Calculated properties

compound; symmetry; functional; net magnetic moment [μB/formula unit]
PtCo₂Mn; Fm3̄m; r2SCAN; 8.0